First-principles data

formula	space group	case	method	remark	result
monoclinic CrSb2S6	C2/m	-	r²SCAN+rVV10	-	net moment 0.00 μB per atom
RaPbSe2	R-3m	-	r²SCAN+SOC	-	volume 34.5 Å³ per atom
amorphous O60Sc40	-	O vacancy, site-averaged	HSE06	this method missed its lab check; a learned potential made the glass	vertical level above valence band (charge +2 to +1) 5.20 eV; vertical level below conduction band (charge +2 to +1) 0.31 eV; vertical level above valence band (charge +1 to +2) 2.81 eV; vertical level below conduction band (charge +1 to +2) 2.68 eV; vertical level above valence band (charge +1 to 0) 5.20 eV; vertical level below conduction band (charge +1 to 0) 0.29 eV
rhombohedral Ag3CuBr8	R-3m	-	LDA	-	volume 23.3 Å³ per atom
Y2Ru3IrGe4	P-4m2	-	r2SCAN	-	states at Fermi level with spin-orbit coupling 0.41 per eV per atom
orthorhombic La2Pd9Ga	Cmmm	-	r2SCAN	-	mean Bader basin volume (La) 21.0 Å³; mean Bader basin volume (Pd) 18.2 Å³; mean Bader basin volume (Ga) 14.4 Å³
trigonal W2MoSe4Te2	P3m1	(0001) biaxial strain, ε = +1.5%	r²SCAN+D3(BJ)	-	volume 23.3 Å³ per atom
rhombohedral Zn3ScAlO6	R3m	for T = 600 K	r2SCAN	-	median free path (heat carriers) 25 nm; median speed (heat carriers) 3.2 km/s; median lifetime (heat carriers) 8.2 ps